DFT results

Q: What does DFT (r2SCAN) give for the potassium lanthanum niobium oxide K₂LaNbO₅ (space group #129)?
A: The density is 4.18 g/cm³ and the cohesive energy is 5.79 eV/atom.

Task: estimate the DFT (PBE) result for Y2Hf3Os3Ir2 (space group P4mm).
Answer: density 15.00 g/cm³, cohesive energy 7.40 eV/atom and states at Fermi level 0.38 per eV per atom

Task: estimate the DFT (r2SCAN) result for potassium hexafluorobismuthate (space group #225).
Answer: density 3.03 g/cm³, energy above competing phases 22 meV/atom and cohesive energy 3.42 eV/atom

Task: estimate the DFT (r2SCAN) result for CaBe(CO₃)₂ (space group #5).
Answer: density 2.22 g/cm³, energy above competing phases 29 meV/atom and cohesive energy 6.03 eV/atom

Task: estimate the DFT (r2SCAN) result for CrB-type YSi (space group Cmcm).
Answer: density 4.47 g/cm³, cohesive energy 5.30 eV/atom and states at Fermi level 0.472 per eV per atom
Measurements on YSi (Cmcm) find a density of 4.54 g/cm³ (BCr type).

Task: estimate the r2SCAN+U result for Mn₃AsBr₃ (space group #221).
Answer: density 4.81 g/cm³

Task: estimate the r2SCAN+D4 result for Mo₂B₂TeSe₅ (space group #156).
Answer: density 6.14 g/cm³

Q: What does DFT (r2SCAN) give for Cr₃V₂S₆Cl₂ (space group #164)?
A: The density is 3.70 g/cm³, the energy above competing phases is 79 meV/atom and the cohesive energy is 4.25 eV/atom.

Task: estimate the DFT (r2SCAN) result for CaLaRe₄Si₄C₂ (space group #123).
Answer: density 9.52 g/cm³, energy above competing phases 78 meV/atom, cohesive energy 6.19 eV/atom and states at Fermi level 0.57 per eV per atom

Q: What does DFT (PBE) give for the aluminum vanadium oxide Al₂VO₄ (space group #74)?
A: The density is 3.98 g/cm³, the energy above competing phases is 227 meV/atom and the cohesive energy is 6.00 eV/atom.

Task: estimate the DFT (r2SCAN) result for the lanthanum ruthenium carbide LaRuC₂ (space group #63).
Answer: density 7.64 g/cm³, cohesive energy 6.63 eV/atom and states at Fermi level 0.51 per eV per atom

Q: What does DFT (r2SCAN) give for RePtB (space group P-6m2)?
A: The density is 17.92 g/cm³, the energy above competing phases is 65 meV/atom, the cohesive energy is 6.74 eV/atom and the states at Fermi level is 0.56 per eV per atom.

Q: What does DFT (r2SCAN) give for the Ni-Pt-Zn compound NiPtZn₂ (space group #123)?
A: The density is 12.40 g/cm³, the cohesive energy is 3.74 eV/atom and the states at Fermi level is 0.27 per eV per atom.

Task: estimate the r2SCAN+rVV10 result for the hafnium nickel antimonide Hf₃Ni₄Sb₄ (space group #38).
Answer: density 9.72 g/cm³ and cohesive energy 5.29 eV/atom

Q: What does DFT (r2SCAN) give for CsTl2TaS4 (space group P-421c)?
A: The density is 5.59 g/cm³, the energy above competing phases is 3 meV/atom and the cohesive energy is 4.14 eV/atom.

Task: estimate the DFT (r2SCAN) result for Mo2C (space group P63/mmc).
Answer: density 8.59 g/cm³, cohesive energy 6.02 eV/atom and states at Fermi level 0.649 per eV per atom
Experimentally, Mo2C (hexagonal close-packed, P63/mmc) has a density of 9.18 g/cm³. Experimentally, Mo2C (β, hexagonal, P63/mmc) has a cohesive energy of 7.18 eV per atom (atomization energy from thermochemical data at 298 K).